formula  space group  theory  B_0 [GPa]
TiMn2GaC2  P63/mmc, #194  PBEsol  201